DFT results

LiGdMo2O8 (lithium gadolinium molybdate) (space group I-4) by r2SCAN+U -> formation energy -2.49 eV/atom
Ca6IrAg5 (space group Cmmm) by r2SCAN -> formation energy -0.29 eV/atom
Pd3B (space group Pnma) by r2SCAN -> formation energy -0.27 eV/atom
SrRh2O4 (space group I41) by r2SCAN -> formation energy -1.45 eV/atom
α-BeH2 (space group Ibam) by OFR2 -> formation energy -0.08 eV/atom; vs observed: BeH2 (phase not stated): formation enthalpy = -4.6 kcal/mol (298.15 K)
AcAgPb (space group P63mc) by r2SCAN -> formation energy -0.59 eV/atom
Hf5In2C3 (space group R-3m) by r2SCAN -> formation energy -0.89 eV/atom
Mn6Rh6Ga3Ge (space group R-3m) by r2SCAN -> formation energy -0.55 eV/atom
Nb3TeBr7 (space group P3m1) by r2SCAN+rVV10 (remark: doubtful: it includes the strain energy of another functional's geometry) -> formation energy -1.27 eV/atom
Rb6As2TeSe3S4 (space group P21/m) by HSE06 -> formation energy -0.92 eV/atom
Mg5O4(OH)2 (space group R-3m) by r2SCAN+rVV10 -> formation energy -2.58 eV/atom
WTaAl10 (space group P312) by r2SCAN+rVV10 -> formation energy -0.19 eV/atom